{"formula": "orthorhombic Zr2HfP", "sg": "Cmcm, No. 63", "xc": "r2SCAN", "ε″ (interband, 0.5 eV)": 29, "ε″ (interband, 0.75 eV)": 25, "ε″ (interband, 1 eV)": 25, "ε″ (interband, 1.25 eV)": 27, "ε″ (interband, 1.5 eV)": 30, "ε″ (interband, 2 eV)": 24}
{"formula": "rhombohedral UCuBi2S6", "sg": "R3, No. 146", "xc": "r2SCAN+rVV10", "magnitude of the U spin magnetic moment with spin-orbit coupling [Bohr magnetons]": 1.09, "total spin magnetization with SOC [μB per formula unit]": 0.93}
{"formula": "CdI2-type NiO2", "case": "H interstitial, in equilibrium with the competing phases the host would decompose into", "xc": "r2SCAN+rVV10 with HSE06 band edges", "remark": "further charges may be stable", "defect formation energy at the valence band maximum (q = +1) [eV]": -1.28, "defect formation energy at the valence band maximum (q = -1) [eV]": 3.95}
{"formula": "orthorhombic InAgSr", "sg": "Imm2, No. 44", "case": "-2.25% (001) biaxial strain", "xc": "HSE12s", "softest optical mode frequency at q = 0 (negative if unstable) [cm^-1]": 59.58}
{"formula": "hexagonal In5Sr", "sg": "P6/mmm, No. 191", "xc": "r2SCAN", "ρλ product along the least favorable axis [×10⁻¹⁶ Ω m²]": 20.5}
{"formula": "cubic Rh6La2BC", "sg": "Fm-3m, No. 225", "xc": "PBEsol", "Poisson's ratio (Voigt–Reuss–Hill average)": 0.346, "vL (polycrystal) [km/s]": 5.259, "transverse sound velocity vt of the polycrystalline aggregate [km/s]": 2.552, "Debye temperature ΘD from the average sound velocity [K]": 346.8}
{"formula": "orthorhombic Fe14MnV", "sg": "Cmmm, No. 65", "xc": "r2SCAN", "ρλ product along the least favorable axis [×10⁻¹⁶ Ω m²]": 12.6, "transport spin polarization Pt [%]": 49}
{"formula": "orthorhombic PtCuPS2", "sg": "Cmc2_1, No. 36", "xc": "r2SCAN", "centroid of the phonon DOS [cm^-1]": 251, "Debye temperature θD from the average phonon frequency [K]": 482, "maximum phonon gap width Δω_max [cm^-1]": 54, "zero-point energy [meV atom⁻¹]": 46.7, "specific heat at constant volume at 298 K [J/(g K)]": 0.306}
{"formula": "orthorhombic Sr2SiO4", "case": "XPS O 1s signal, reference: IrO2, in space group 136", "xc": "r2SCAN", "binding energy below the valence band edge [eV]": 528.38, "chemical shift of the core level [eV]": -1.62, "core-level shift in the initial-state approximation [eV]": -3.99, "final-state contribution to the CLS [eV]": 2.37}
{"formula": "orthorhombic La3AtO7", "sg": "Cmcm, No. 63", "xc": "r2SCAN", "ΔE_hull [meV atom⁻¹]": 0.0, "crystal density [g cm⁻³]": 6.83, "ΔHf (incl. SOC) [eV per atom]": -2.679}
{"formula": "orthorhombic CuErSrTe3", "sg": "Cmcm, No. 63", "xc": "r2SCAN+rVV10 shifted to the HSE06 gap", "remark": "4f levels left out", "theoretical absorption onset energy minus bandgap [eV]": 0.69, "energy at which direct absorption first reaches 10 per micrometre [eV]": 2.95, "absorption coefficient at 589 nm from direct transitions [per μm]": 2.0, "photovoltaic efficiency limit of a 0.5 μm film from direct optical transitions [%]": 17.0}
{"formula": "TiNiSi-type LaPtSn", "sg": "Pnma", "xc": "r2SCAN", "La-projected ⟨ωph⟩ [cm^-1]": 97, "Pt-projected ⟨ωph⟩ [cm^-1]": 77, "Sn-projected ⟨ωph⟩ [cm^-1]": 126}
{"formula": "hexagonal Hg2KO2I", "sg": "P6_222, No. 180", "xc": "r2SCAN+rVV10", "average on-site force constant of K [N/m]": 49, "average on-site force constant of Hg [N/m]": 222, "average on-site force constant of O [N/m]": 200, "average on-site force constant of I [N/m]": 28}
{"formula": "triclinic RuSi4P4", "sg": "P1, No. 1", "case": "Si vacancy, site at 0.84 0.97 0.69, multiplicity 1, Wyckoff letter a", "xc": "r2SCAN with HSE06 band edges", "remark": "further charges may be stable", "(0/-1) CTL above the VBM [eV]": 1.16, "(0/-1) CTL below the CBM [eV]": 1.08, "(-1/-2) CTL above the VBM [eV]": 1.66, "(-1/-2) CTL below the CBM [eV]": 0.58, "(-2/-3) CTL above the VBM [eV]": 2.06, "(-2/-3) CTL below the CBM [eV]": 0.18}
{"formula": "tetragonal InTi2", "sg": "I4/mmm, No. 139", "xc": "r2SCAN", "average Bader charge of Ti [e]": 0.52, "average Bader charge of In [e]": -1.04}
{"formula": "monoclinic ZrHfMg2Sb4", "sg": "P2/m, No. 10", "xc": "PBEsol", "mean density of states in a window of roughly ±0.2 eV centred on EF [states/eV per atom]": 0.323}